Computed values

- Al1 Sc1 Se3 Te1 Zn1 (P1): PBEsol lowest optical-branch frequency at the BZ center (negative for an imaginary mode) 57.22 cm⁻¹, mean electronic dielectric constant ε_∞ 7.489, n_avg (long-wavelength limit, mean over directions) 2.737
- pyrochlore Lu2Mn2O7, at 600 K: r²SCAN+U phonon thermal conductivity (κ_ph) 2.4 W/(m·K), lattice contribution to thermal conductivity in the isotopically pure limit 2.4 W/(m·K), lattice thermal conductivity at a grain size of 100 nm 2.0 W/(m·K), thermal diffusivity due to phonons 0.66 mm²/s, ρc_v 3.55 MJ/(m³ K), heat-capacity-weighted anharmonic phonon linewidth as a percentage of frequency 6.7
- Ag1 La2 Pt3 Zn4 (P-4m2): r2SCAN wavelength of the reflectance dip 400 nm, reflectance R(λ_dip) 45 %
- Ge1 S2 (P21/c): r²SCAN+D3(BJ) (remark: without LO-TO splitting) top zone-centre optical mode 436 cm⁻¹
- Pb3HgS4 (P4/mmm): PBEsol formation energy -0.41 eV atom⁻¹
- CaGa2O4 (P21/c): r2SCAN root-mean-square displacement of oxygen atoms along a at 298 K 0.106 angstrom, r.m.s. amplitude of vibration of oxygen parallel to the b axis at 298 K 0.100 angstrom, r.m.s. amplitude of thermal vibration of O along the c-axis at T = 298 K 0.099 angstrom
- Cl4 Cs1 H18 N6 O8 Ru1 (R-3): r²SCAN+rVV10 band gap pressure coefficient -13.1 meV/GPa, calculated dE_g/d ln V 0.28 eV, calculated volume deformation potential of the minimum direct band gap 0.28 eV, bulk modulus under hydrostatic loading 21.3 GPa
- amorphous Ga2O3, Sb on Ga's site: HSE06 (remark: this method failed its lab check; a learned potential made the glass) σ[ε(+2/+1)] over sites, level referenced to the VBM 0.28 eV, σ[ε(+1/0)] over sites, level referenced to the VBM 0.19 eV, σ[ε(+2/0)] over sites, level referenced to the VBM 0.09 eV